DFT results

SrBa₄N₂S₂ (No. 12) by HSE06 -> unit cell volume (18 atoms) 521.6 Å³
Fe4TeSe3S4 (Cm) by mBEEF -> volume of the conventional unit cell 373.2 Å³, number of formula units Z 2
CdCu₂SiS₄ (No. 121) by r2SCAN+SOC -> unit cell volume (Z = 2) 305.2 Å³
aluminium tantalate (No. 60) by PBE -> unit cell volume 247.0 Å³, number of formula units Z 4, volume per atom 10.29 Å³
SnBaLi₂Te₂Se₂ (No. 42) by PBEsol -> cell volume V 927.0 Å³, number of formula units Z 4
ThLaB₄C₂ (No. 55) by r2SCAN -> cell volume V 389.1 Å³, number of formula units Z 4
Cs2PbNiBr6 (Fm-3m) by r2SCAN+U+rVV10 -> unit cell volume (Z = 4) 1339 Å³
ordered CrAs₀.₅P₁.₅ (No. 6) by r2SCAN -> volume of the conventional unit cell (6 atoms) 94.62 Å³
Cd3SSeTe (P3m1) by LDA -> cell volume (Z = 1) 165.6 Å³
Ca₂GeS₄ (No. 11) by HSE06 -> unit cell volume 324.0 Å³, number of formula units Z 2
BaSiP₂ (No. 15) by r2SCANh -> volume of the unit cell (Z = 4) 407.2 Å³
OsNiTa (No. 194) by r2SCAN -> cell volume V (Z = 2) 83.28 Å³, volume per atom 13.88 Å³
WZrGe (No. 139) by r2SCAN -> conventional cell volume (12 atoms) 214.0 Å³
AlCu₄Pt₂ (No. 8) by EAM (force field) -> cell volume (Z = 2) 188.8 Å³, volume per atom 13.49 Å³
Al₂Ni₃Ta (No. 123) by optPBE-vdW -> unit-cell volume (Z = 1) 77.51 Å³
defect chalcopyrite cadmium selenogallate by r2SCAN -> volume of the unit cell (14 atoms) 365.5 Å³, volume per atom 26.11 Å³